First-principles data

formula	space group	theory	remark	result
Mn3FePt2Ni6	Pmm2	HSE06	another spin order may be lower	net moment 19.85 μB per formula unit
LiGeO2F	Pnma	r²SCAN+rVV10	-	magnetic moment per formula unit 0.00 μB
Cd4FeOTe4	I-4	HSE06	another spin order may be lower	magnetic moment 4.0 μB/formula unit
LaB2N3	P2_1	r²SCAN	-	total spin moment per formula unit 0.00 μB
Ce3U2O10	C2/m	r²SCAN+U	-	magnetic moment 4.00 μB/formula unit
Be2BPN4	Pmn2_1	r²SCAN+rVV10	-	magnetic moment per formula unit 0.00 μB
TiMn2AlC2	P6_3/mmc	r²SCAN	-	total magnetic moment per formula unit 0.00 μB
Ti4As3	I-43d	PBEsol	-	net moment per formula unit 0.00 μB
TiNiCo4	F-43m	PBEsol	another spin order may be lower	total magnetic moment 5.25 μB per formula unit
NaCu3O2	R-3m	r²SCAN	-	total magnetic moment 0.00 μB/formula unit
CoAg3	Pm-3m	WC	another spin order may be lower	total magnetic moment 1.47 μB/formula unit
CsCl-type ScAl	-	PBEsol	-	total spin moment 0.00 μB/formula unit